formula, space group, functional, remark, magnetic moment [μB/formula unit]
PdMn2I6, "P-31m, #162", r²SCAN+U+rVV10, -, 0.00
Ca2PO3N, "Pnma, #62", r2SCAN meta-GGA, -, 0.00
FeCo3Ni3, R3m, r2SCAN meta-GGA, -, 10.29
CoLi8O6, "P63cm, #185", r²SCAN+U, -, 5.00
CrTi3N4, Pm-3m, r2SCAN meta-GGA, -, 2.34
VNaO3, "Pbcn, #60", r2SCAN meta-GGA, -, 0.00
Cu4AgNi3, "Pmm2, #25", HSE03, another spin order may be lower, 2.77
OsTc2Ta2Zr, "Pmma, #51", r2SCAN meta-GGA, -, 0.00
HgHfSc3B7, "P-31m, #162", r2SCAN meta-GGA, -, 0.00
SrLi2SiTe2Se2, "Fmm2, #42", r²SCAN+rVV10, -, 0.00
Ni3B7O13Br, F-43c, r2SCAN meta-GGA, -, 0.00
ScSBr, "Pmmn, #59", rev-vdW-DF2, -, 0.00
Co4Fe3Ge, "R-3m, #166", r2SCAN meta-GGA, -, 15.88
PtNi3Cs4O8, "Cm, #8", r2SCAN meta-GGA, the magnetic order is undecided, 0.00
Sn7Ni4As6, "R-3, #148", r2SCAN meta-GGA, -, 0.00
NiKO2, "Pmmn, #59", r²SCAN+U, -, 0.00